Sc2AgSn (Fm-3m, No. 225) | DFT (r2SCAN) | cell volume 338.2 Å³ | number of formula units Z 4
Y3Cr5O12 (Ia-3d, No. 230) | DFT (r2SCAN) | unit cell volume 1898 Å³ | number of formula units Z 8
ScSbO3 (R3m) | DFT (r2SCAN) | unit-cell volume (hexagonal axes, Z = 3) 221.8 Å³ | volume per atom 14.79 Å³
Cu2BeSiSe4 (I-4, No. 82) | DFT (r2SCAN) | unit cell volume (Z = 2) 314.4 Å³ | volume per atom 19.65 Å³
TlLaBr6 (R3, No. 146) | DFT (r2SCAN) | unit cell volume (hexagonal axes) 909.4 Å³ | number of formula units Z 3 | volume per atom 37.89 Å³
TaMnAl6 (P4/mmm, No. 123) | DFT (r2SCAN) | volume of the unit cell (8 atoms) 118.9 Å³
Ag2CuBr4 (I-42m, No. 121) | r2SCAN+rVV10 | cell volume V 368.2 Å³ | number of formula units Z 2
MgCd3S3Se (Pm, No. 6) | DFT (r2SCAN) | unit cell volume 204.1 Å³ | number of formula units Z 1
Au3AsSe4 (P-43m) | DFT-PBEsol | unit cell volume (8 atoms) 168.1 Å³
ordered Mg0.5Hg0.5Se (P-4m2, No. 115) | PET-OMAD-S (machine-learned potential) | cell volume V 109.6 Å³ | number of atoms in the cell 4
SiB5CP5 (P3m1, No. 156) | r2SCAN+rVV10 | cell volume (Z = 1) 137.0 Å³
Hg2Ge2P3Bi (C2, No. 5) | mBEEF | cell volume V (16 atoms) 400.5 Å³